DFT (r2SCAN) predicts that C14 Laves phase CaCd2 has an E_hull of 0.0 meV per atom, a cohesive energy of 1.78 eV atom⁻¹, a total density of states (TDOS) at EF of 0.42 per eV per atom, a bare Sommerfeld coefficient of 2.97 mJ/(mol K²) and a D_calc of 5.89 g/cm³.

DFT (r2SCAN) predicts that scandium gold silicide (ScAuSi) (P-6m2) has an E_hull of 0.0 meV per atom, a cohesive energy of 4.84 eV atom⁻¹, a total density of states (TDOS) at EF of 0.12 per eV per atom, a bare Sommerfeld coefficient of 0.81 mJ/(mol K²), a D_calc of 8.46 g/cm³ and a formation energy per atom including spin-orbit coupling of -0.838 eV atom⁻¹.

DFT (r2SCAN) gives intermetallic Pt2Zn (Pnma) an E_hull of 5 meV per atom, a cohesive energy of 4.73 eV atom⁻¹, a total density of states (TDOS) at EF of 0.48 per eV per atom, a bare Sommerfeld coefficient of 3.36 mJ/(mol K²), a D_calc of 17.25 g/cm³ and a formation energy per atom including spin-orbit coupling of -0.419 eV atom⁻¹.

DFT (r2SCAN) predicts that intermetallic Mg6PdIn2 (P-62m) has an E_hull of 0.0 meV per atom, a cohesive energy of 2.41 eV atom⁻¹, a total density of states (TDOS) at EF of 0.39 per eV per atom, a bare Sommerfeld coefficient of 8.19 mJ/(mol K²) and a D_calc of 4.22 g/cm³.

DFT (r2SCAN) gives SrLa2B18 (P4/mmm) an E_hull of 0.0 meV per atom, a cohesive energy of 6.36 eV atom⁻¹, a total density of states (TDOS) at EF of 0.09 per eV per atom, a bare Sommerfeld coefficient of 4.6 mJ/(mol K²) and a D_calc of 4.30 g/cm³.

DFT (r2SCAN) gives yttrium cobalt platinum germanide (Y2CoPt3Ge4) (P-4m2) an E_hull of 13 meV per atom, a cohesive energy of 5.41 eV atom⁻¹, a total density of states (TDOS) at EF of 0.44 per eV per atom, a bare Sommerfeld coefficient of 10.4 mJ/(mol K²), a D_calc of 10.31 g/cm³ and a formation energy per atom including spin-orbit coupling of -0.845 eV atom⁻¹.

DFT (r2SCAN) gives intermetallic Ta5Ru (P4/mmm) an E_hull of 20 meV per atom, a cohesive energy of 7.89 eV atom⁻¹, a total density of states (TDOS) at EF of 0.72 per eV per atom, a bare Sommerfeld coefficient of 10.14 mJ/(mol K²), a D_calc of 16.19 g/cm³ and a formation energy per atom including spin-orbit coupling of -0.216 eV atom⁻¹.

r2SCAN+rVV10 predicts that intermetallic Sr2PtBi2 (C2/m) has an E_hull of 51 meV per atom, a cohesive energy of 3.90 eV atom⁻¹, a total density of states (TDOS) at EF of 0.37 per eV per atom, a bare Sommerfeld coefficient of 4.30 mJ/(mol K²), a D_calc of 8.72 g/cm³ and a formation energy per atom including spin-orbit coupling of -0.844 eV atom⁻¹.

r2SCAN+rVV10 predicts that aluminum thorium iodide (AlThI) (P-3m1) has an E_hull of 0.0 meV per atom, a cohesive energy of 4.77 eV atom⁻¹, a total density of states (TDOS) at EF of 0.38 per eV per atom, a bare Sommerfeld coefficient of 2.73 mJ/(mol K²), a D_calc of 6.83 g/cm³ and a formation energy per atom including spin-orbit coupling of -0.917 eV atom⁻¹.

DFT (r2SCAN) gives intermetallic Y2Zn7Al (P-4m2) an E_hull of 5 meV per atom, a cohesive energy of 2.60 eV atom⁻¹, a total density of states (TDOS) at EF of 0.43 per eV per atom, a bare Sommerfeld coefficient of 10.0 mJ/(mol K²) and a D_calc of 6.19 g/cm³.

DFT (r2SCAN) gives intermetallic CaLa2Ir9 (R-3m) an E_hull of 45 meV per atom, a cohesive energy of 6.65 eV atom⁻¹, a total density of states (TDOS) at EF of 0.75 per eV per atom, a bare Sommerfeld coefficient of 21.4 mJ/(mol K²), a D_calc of 15.48 g/cm³ and a formation energy per atom including spin-orbit coupling of -0.488 eV atom⁻¹.

DFT (r2SCAN) gives intermetallic La2AgZn3In4 (P-4m2) an E_hull of 29 meV per atom, a cohesive energy of 2.94 eV atom⁻¹, a total density of states (TDOS) at EF of 0.34 per eV per atom, a bare Sommerfeld coefficient of 8.0 mJ/(mol K²) and a D_calc of 7.43 g/cm³.

DFT (r2SCAN) predicts that ordered YNiGe0.5Si0.5 (P-6m2) has an E_hull of 33 meV per atom, a cohesive energy of 5.15 eV atom⁻¹, a total density of states (TDOS) at EF of 0.79 per eV per atom, a bare Sommerfeld coefficient of 5.61 mJ/(mol K²) and a D_calc of 5.95 g/cm³.

r2SCAN+rVV10 gives barium lead plutonium sulfide (Ba2PbPuS5) (Cmc2_1) an E_hull of 69 meV per atom, a cohesive energy of 4.76 eV atom⁻¹, a total density of states (TDOS) at EF of 0.19 per eV per atom, a bare Sommerfeld coefficient of 4.14 mJ/(mol K²), a D_calc of 5.87 g/cm³ and a formation energy per atom including spin-orbit coupling of -1.786 eV atom⁻¹.

DFT (r2SCAN) predicts that lanthanum ruthenium carbide (La4Ru3C5) (C2/m) has an E_hull of 77 meV per atom, a cohesive energy of 6.33 eV atom⁻¹, a total density of states (TDOS) at EF of 0.44 per eV per atom, a bare Sommerfeld coefficient of 12.4 mJ/(mol K²) and a D_calc of 7.00 g/cm³.

r2SCAN+U predicts that silver copper oxide (AgCuO2) (P2/m) has an E_hull of 18 meV per atom, a total density of states (TDOS) at EF of 0.34 per eV per atom, a bare Sommerfeld coefficient of 3.24 mJ/(mol K²) and a D_calc of 6.68 g/cm³.

DFT (r2SCAN) gives intermetallic Y2IrSn2 (C2/m) an E_hull of 0.0 meV per atom, a cohesive energy of 5.27 eV atom⁻¹, a total density of states (TDOS) at EF of 0.44 per eV per atom, a bare Sommerfeld coefficient of 5.15 mJ/(mol K²), a D_calc of 8.37 g/cm³ and a formation energy per atom including spin-orbit coupling of -0.890 eV atom⁻¹.

DFT (r2SCAN) predicts that PdPtAuIn (F-43m) has an E_hull of 51 meV per atom, a cohesive energy of 4.28 eV atom⁻¹, a total density of states (TDOS) at EF of 0.37 per eV per atom, a bare Sommerfeld coefficient of 3.48 mJ/(mol K²), a D_calc of 15.13 g/cm³ and a formation energy per atom including spin-orbit coupling of -0.368 eV atom⁻¹.

DFT (r2SCAN) predicts that Sr3Pd4Al7 (C2/m) has an E_hull of 78 meV per atom, a cohesive energy of 3.98 eV atom⁻¹, a total density of states (TDOS) at EF of 0.41 per eV per atom, a bare Sommerfeld coefficient of 13.7 mJ/(mol K²) and a D_calc of 4.91 g/cm³.

r2SCAN+rVV10 gives rubidium cerium hafnium selenide (Rb4Ce3HfSe8) (R-3m) an E_hull of 46 meV per atom, a cohesive energy of 4.64 eV atom⁻¹, a total density of states (TDOS) at EF of 0.48 per eV per atom, a bare Sommerfeld coefficient of 18.2 mJ/(mol K²), a D_calc of 5.24 g/cm³ and a formation energy per atom including spin-orbit coupling of -1.844 eV atom⁻¹.

DFT (r2SCAN) gives strontium nickel platinum germanide (Sr2NiPt3Ge4) (P-4m2) an E_hull of 22 meV per atom, a cohesive energy of 4.84 eV atom⁻¹, a total density of states (TDOS) at EF of 0.47 per eV per atom, a bare Sommerfeld coefficient of 11.1 mJ/(mol K²), a D_calc of 9.59 g/cm³ and a formation energy per atom including spin-orbit coupling of -0.745 eV atom⁻¹.

r2SCAN+U gives barium copper ruthenium oxide (BaCuRuO5) (C2/c) an E_hull of 120 meV per atom, a total density of states (TDOS) at EF of 0.32 per eV per atom, a bare Sommerfeld coefficient of 5.92 mJ/(mol K²) and a D_calc of 5.91 g/cm³.

DFT (r2SCAN) predicts that Mg2Pd5Bi (I4/mmm) has an E_hull of 56 meV per atom, a cohesive energy of 3.75 eV atom⁻¹, a total density of states (TDOS) at EF of 0.36 per eV per atom, a bare Sommerfeld coefficient of 6.80 mJ/(mol K²), a D_calc of 9.97 g/cm³ and a formation energy per atom including spin-orbit coupling of -0.444 eV atom⁻¹.

DFT (r2SCAN) predicts that MnPt (P4/mmm) has an E_hull of 0.0 meV per atom, a cohesive energy of 5.21 eV atom⁻¹, a total density of states (TDOS) at EF of 0.09 per eV per atom, a bare Sommerfeld coefficient of 0.42 mJ/(mol K²), a D_calc of 14.13 g/cm³ and a formation energy per atom including spin-orbit coupling of -0.739 eV atom⁻¹.

DFT (r2SCAN) gives intermetallic Ti6SnBi (Amm2) an E_hull of 15 meV per atom, a cohesive energy of 4.46 eV atom⁻¹, a total density of states (TDOS) at EF of 0.57 per eV per atom, a bare Sommerfeld coefficient of 10.72 mJ/(mol K²), a D_calc of 6.96 g/cm³ and a formation energy per atom including spin-orbit coupling of -0.235 eV atom⁻¹.

DFT (r2SCAN) gives Na3Cu2US6 (C2/m) an E_hull of 114 meV per atom, a cohesive energy of 3.90 eV atom⁻¹, a total density of states (TDOS) at EF of 0.29 per eV per atom, a bare Sommerfeld coefficient of 8.3 mJ/(mol K²), a D_calc of 4.30 g/cm³ and a formation energy per atom including spin-orbit coupling of -1.062 eV atom⁻¹.

DFT (r2SCAN) predicts that molybdenum nickel silicide (Mo12NiSi3) (Pmmm) has an E_hull of 18 meV per atom, a cohesive energy of 5.63 eV atom⁻¹, a total density of states (TDOS) at EF of 0.45 per eV per atom, a bare Sommerfeld coefficient of 17.0 mJ/(mol K²) and a D_calc of 9.26 g/cm³.

r2SCAN+rVV10 gives calcium gallium antimonide (Ca6GaSb2) (P-62m) an E_hull of 22 meV per atom, a cohesive energy of 3.27 eV atom⁻¹, a total density of states (TDOS) at EF of 0.27 per eV per atom, a bare Sommerfeld coefficient of 5.76 mJ/(mol K²), a D_calc of 3.35 g/cm³ and a formation energy per atom including spin-orbit coupling of -0.830 eV atom⁻¹.

r2SCAN+rVV10 predicts that barium gold arsenide (Ba2AuAs2) (C2/m) has an E_hull of 54 meV per atom, a cohesive energy of 3.99 eV atom⁻¹, a total density of states (TDOS) at EF of 0.04 per eV per atom, a bare Sommerfeld coefficient of 0.50 mJ/(mol K²), a D_calc of 7.02 g/cm³ and a formation energy per atom including spin-orbit coupling of -1.118 eV atom⁻¹.

DFT (r2SCAN) predicts that intermetallic Fe2Pd4Au3 (C2/m) has an E_hull of 68 meV per atom, a cohesive energy of 4.08 eV atom⁻¹, a total density of states (TDOS) at EF of 0.65 per eV per atom, a bare Sommerfeld coefficient of 13.77 mJ/(mol K²), a D_calc of 13.6 g/cm³ and a formation energy per atom including spin-orbit coupling of -0.084 eV atom⁻¹.

DFT (r2SCAN) gives intermetallic Y2Ga3Sn (Pmm2) an E_hull of 69 meV per atom, a cohesive energy of 4.01 eV atom⁻¹, a total density of states (TDOS) at EF of 0.30 per eV per atom, a bare Sommerfeld coefficient of 4.26 mJ/(mol K²), a D_calc of 6.32 g/cm³ and a formation energy per atom including spin-orbit coupling of -0.671 eV atom⁻¹.

DFT (r2SCAN) predicts that ScTi2Rh3 (P4/mmm) has an E_hull of 21 meV per atom, a cohesive energy of 5.83 eV atom⁻¹, a total density of states (TDOS) at EF of 0.85 per eV per atom, a bare Sommerfeld coefficient of 12.00 mJ/(mol K²) and a D_calc of 8.07 g/cm³.